Formula & Method & Remark & Result \\
\hline
Pm-3n V3Sb(111) covered by P6_3/mmc Ru(0001) & r2SCAN+rVV10 & - & interface separation energy 5.03 J/m2; shortest nearest-neighbor distance across the interface 2.37 Å; work function difference (Ru minus V3Sb) 1.31 eV \\
Fm-3m Al(100) on P213 CoSi(100), fit 3 & r2SCAN+rVV10 & - & interface separation energy 2.77 J/m2; shortest nearest-neighbor distance across the interface 2.27 Å; work function difference (Al minus CoSi) -0.0664 eV \\
Pnnm FeAs2(101) covered by Fd-3m LiGa(100) & r2SCAN+rVV10 & this method failed a lab check: work of separation & interface separation energy 2.09 J/m2 \\
I-42d CaGeN2(100) covered by R3m GeTe(11-20) & r2SCAN+rVV10 & - & interface separation energy 1.30 J/m2; shortest nearest-neighbor distance across the interface 1.85 Å; interface dipole Δ -0.0258 eV \\
P6_3mc CdBr2(0001) [4H polytype] covered by P4_2/mnm MgF2(101) & r2SCAN+rVV10 & - & interface separation energy 0.201 J/m2; shortest nearest-neighbor distance across the interface 3.02 Å; interface dipole Δ 0.370 eV \\
P-3m1 Ag2F(10-10) covered by Fd-3m NdPt2(110) & r2SCAN+rVV10 & - & interface separation energy 2.75 J/m2; shortest nearest-neighbor distance across the interface 2.23 Å; work function difference (NdPt2 minus Ag2F) -1.99 eV \\
P4_2/nmc HfO2(100) covered by P4/mmm CoPt(100) & r2SCAN+rVV10 & this method failed a lab check: work of separation & interface separation energy 2.19 J/m2 \\
Pm-3m MgAg(110) covered by Pm-3m TbZn(110) & r2SCAN+rVV10 & - & interface separation energy 1.96 J/m2; shortest nearest-neighbor distance across the interface 2.62 Å; work function difference (TbZn minus MgAg) -0.471 eV \\
P-4m2 AlGaAs2(001) [zincblende (100)] covered by Pm-3m KMgF3(100) & r2SCAN+rVV10 & - & interface separation energy 0.656 J/m2; shortest nearest-neighbor distance across the interface 2.02 Å; interface dipole Δ -0.931 eV \\
interface between Zn(0001) and La2O3(0001) & r2SCAN+rVV10 & this method failed a lab check: a work of adhesion's change between two substrates & work of interfacial separation per unit area 0.740 J/m2; adhesion work (no more than twice the surface energy of the metal) 0.738 J/m2; θ_c 73.8 deg \\
P4/nmm BaZrN2(001) covered by Fd-3m TiW(100) [bcc (100)] & r2SCAN+rVV10 & this method failed a lab check: work of separation & interface separation energy 1.77 J/m2 \\
P2_1/m HfSe3(001) covered by I4/m Hf5Te4(100) & r2SCAN+rVV10 & this method failed a lab check: work of separation & interface separation energy 0.67 J/m2 \\
Fm-3m MgO(100) covered by R-3m KPrTe2(10-14) & r2SCAN+rVV10 & - & interface separation energy 0.41 J/m2; shortest nearest-neighbor distance across the interface 2.45 Å; interface dipole Δ 0.73 eV \\
I4/mmm Ba2SnO4(001) covered by Fm-3m LiI(100), lattice match 2 & r2SCAN+rVV10 & - & interface separation energy 0.422 J/m2; shortest nearest-neighbor distance across the interface 1.77 Å; interface dipole Δ 1.07 eV \\
Fm-3m LiF(100) on C2/c Li3TaO4(001) & r2SCAN+rVV10 & - & interface separation energy 0.386 J/m2; shortest nearest-neighbor distance across the interface 2.08 Å; interface dipole Δ -0.640 eV \\
Pbam Bi2Al4O9(010) covered by F-43m ZnSe(110) & r2SCAN+rVV10 & - & interface separation energy 0.378 J/m2; shortest nearest-neighbor distance across the interface 1.99 Å; interface dipole Δ 1.32 eV \\